Simulation summary

Task: estimate the vdW-DF-cx result for SnGeO4 (#31) (+1% biaxial strain parallel to (010)).
Answer: strain energy per atom 1.210 meV atom⁻¹ and direction-averaged in-plane stress σ_ip (positive for tension) 1.930 GPa

Q: What does r²SCAN give for calcium difluoride (CaF2) (#225) (+1.5% uniaxial deformation along [001], cell otherwise fixed)?
A: The strain energy per atom is 0.251 meV atom⁻¹ and the uniaxial stress σ (positive in tension) is 2.539 GPa.

Task: estimate the GGA-PBEsol result for TiSiN2O (Cc) (-1.2% biaxial strain in the (001) plane).
Answer: strain energy per atom 2.580 meV atom⁻¹ and direction-averaged in-plane stress σ_ip (positive for tension) -2.377 GPa

Task: estimate the PET-OMAD-S+D3(BJ) (machine-learned potential) result for CaMgNH (#109) (+0.75% biaxial strain parallel to (100)).
Answer: strain energy per atom 0.659 meV atom⁻¹ and direction-averaged in-plane stress σ_ip (positive for tension) 1.107 GPa

Q: What does PET-OMat-S (machine-learned potential) give for NaMgAs (#129) (-2% biaxial strain parallel to (001))?
A: The strain energy per atom is 4.175 meV atom⁻¹ and the direction-averaged in-plane stress σ_ip (positive for tension) is -1.490 GPa.

Q: What does rigid-ion Morse (force field) give for rutile germanium oxide (-2.4% biaxial strain parallel to (001))?
A: The strain energy per atom is 18.41 meV atom⁻¹ and the direction-averaged in-plane stress σ_ip (positive for tension) is -13.67 GPa.

Task: estimate the r²SCAN result for gallium orthophosphate (GaPO4) (#82) (+1.2% [110] uniaxial strain).
Answer: strain energy per atom 0.094 meV atom⁻¹ and uniaxial stress σ (positive in tension) 0.453 GPa

Task: estimate the AM05 result for delafossite silver indium oxide (#166) (+3.6% biaxial strain parallel to (0001)).
Answer: strain energy per atom 20.47 meV atom⁻¹ and direction-averaged in-plane stress σ_ip (positive for tension) 5.696 GPa